Compound & Symmetry & Theory & Result \\
\hline
BaCaGe3 & Cmcm, No. 63 & r²SCAN & unscreened plasma energy of free electrons 3.17 eV; least unscreened plasma energy over polarisations 1.91 eV; lowest plasmon 11.98 eV; sunlight absorbed by an opaque piece 56 %; daylight through a 10 nm film 33 %; width of hyperbolic range 0.04 eV \\
TiNi6Ge & P4/mmm, No. 123 & r²SCAN & colour CIELAB (L*) 85; colour CIELAB (a*) 3; colour CIELAB (b*) 2; colour CIELAB (C*) 4 \\